Calculated properties

According to r²SCAN+U, Ni3TeO6 (P21/c, #14) has an electric field gradient V_zz at Te of 4.73 ×10²¹ V/m² and a η_Q(Te) of 0.63.